First-principles data

Formula  Symmetry  Theory  Result
Zn5SeTe4  I-4m2  DFT-r2SCAN  unit cell volume 546.9 Å³; number of atoms in the cell 20
Mo2Si3Ge  Amm2  DFT-r2SCAN  unit cell volume 165.5 Å³; number of formula units Z 2; volume per atom 13.79 Å³